First-principles data

1. TaFeGe (Pnma): PBE cell volume (Z = 4) 170.9 Å³
2. K2Ba2Pt (R-3m): r2SCAN unit cell volume (hexagonal axes) 855.9 Å³, number of atoms in the cell 15, volume per atom 57.06 Å³
3. La3Ir4Ge4 (Immm): r2SCAN volume of the conventional unit cell 452.1 Å³, number of formula units Z 2
4. ordered W0.5Mo0.5S1.5Se0.5 (Pm): PBE+D3(BJ) volume of the conventional unit cell 107.4 Å³, number of atoms in the cell 6, volume per atom 17.89 Å³
5. Al2STe2 (Imm2): OFR2 conventional cell volume (10 atoms) 285.3 Å³
6. Cs4CuCdSnAs (Pmma): r2SCAN unit cell volume (Z = 2) 659.5 Å³
7. Sr2RuBiO6 (Fm-3m): MACE-MPA-0 (machine-learned potential) volume of the unit cell 607.1 Å³, number of atoms in the cell 40, volume per atom 15.18 Å³
8. Ho3GaS6 (Cmc21): r2SCAN volume of the unit cell 898.8 Å³, number of formula units Z 4, volume per atom 22.47 Å³
9. Ta2WMo3N4 (P4mm): r2SCAN cell volume V 114.3 Å³, number of formula units Z 1, volume per atom 11.43 Å³
10. MgAgAsO4 (Cmcm): HSE06 unit cell volume (28 atoms) 340.8 Å³
11. Al3Ni2 (R-3m): PET-OMat-S (machine-learned potential) volume of the conventional unit cell (hexagonal axes, Z = 3) 199.4 Å³
12. MgTi6In (Fm-3m): PBEsol cell volume (Z = 4) 554.2 Å³
13. ordered In0.25Ga0.75P0.5As0.5 (P3m1): PBEsol+D3 unit cell volume 180.6 Å³, number of atoms in the cell 8, volume per atom 22.58 Å³
14. Mg2Zn7Sn2TeO16 (C2221): r2SCAN volume of the unit cell (Z = 4) 1269 Å³
15. WIr2Co (Amm2): BEEF-vdW conventional cell volume 223.6 Å³, number of atoms in the cell 16
16. MgCd2S2Se (Imm2): r2SCAN cell volume (12 atoms) 307.2 Å³
17. KZrO3 (C2/m): HSE06 unit-cell volume 289.1 Å³, number of formula units Z 4
18. ordered Ga0.875Al0.125Te0.375Se0.625 (P3m1): rev-vdW-DF2 unit cell volume 433.6 Å³, number of atoms in the cell 16
19. Lu3Co13B2 (Cmmm): r2SCAN unit-cell volume (Z = 2) 450.4 Å³, volume per atom 12.51 Å³
20. PbZrO3 (Amm2): r²SCAN+SOC unit cell volume (Z = 2) 146.9 Å³
21. Fe2Pd8Te (C2/m): r2SCAN volume of the unit cell (22 atoms) 335.9 Å³
22. Cr3VS4 (P-1): r2SCAN cell volume V (Z = 1) 131.4 Å³, volume per atom 16.42 Å³
23. Nb6InSn (Pm-3): PBEsol unit cell volume 145.5 Å³, number of atoms in the cell 8
24. KRbInAgCl6 (F-43m): r2SCAN conventional cell volume 1120 Å³, number of formula units Z 4